compound; space group; functional; remark; result
Ni6GeAs; P4/mmm, tetragonal; r²SCAN; -; density of states at the Fermi energy 0.56 per eV per atom
U2Co3Si; P63/mmc, hexagonal; r²SCAN; -; "average QTAIM charge of U 0.91 e; average QTAIM charge of Co -0.54 e; average QTAIM charge of Si -0.18 e"
K3VBr6; R-3c; r²SCAN+U+rVV10; without LO-TO splitting; highest-frequency Γ mode without LO–TO splitting 250 cm-1
Na3Y3(BO3)4; P63mc, hexagonal; r²SCAN; -; "largest phonon frequency in the Brillouin zone 1409 cm-1; frequency of the highest longitudinal optical (LO) mode at the Γ point 1409 cm-1; ⟨ω_ph⟩ 472 cm-1; Debye temperature from the first moment of the phonon density of states 906 K; largest gap in the vibrational density of states (VDOS) 242 cm-1; zero-point energy 87.9 meV per atom"
amorphous SiBaOxNy (Si:Ba = 87:13, O:N = 45:55); -; r²SCAN+rVV10; a learned potential made the glass; "mean Born effective charge (BEC) on barium atoms 2.71 e; mean Born effective charge (BEC) on nitrogen atoms -2.26 e; mean Born effective charge (BEC) on oxygen atoms -1.93 e; mean Born effective charge (BEC) on silicon atoms 3.15 e"
La9Ru2Ir4; P-3c1, trigonal; r²SCAN; -; "V_zz(Ru) -6.54 ×10²¹ V/m²; EFG asymmetry parameter η at the Ru site 0.00; size of the Ru NMR quadrupolar coupling C_Q 72.7 MHz; highest pure quadrupole resonance frequency of ruthenium 21.8 MHz"
BaHfP2; R-3m; HSE; -; calculated SOC-corrected band gap 0.00 eV
(100)-oriented In2SbAs surface; P-4m2, tetragonal; r²SCAN+rVV10; -; specific surface energy 0.59 J m⁻²